Simulation summary

Stillinger-Weber (force field) predicts that Cd2STe [R3m] (R3m ordering, 12% unlike pairs) has an energy relative to the R3m order with 25% unlike pairs of -0.100 meV/atom.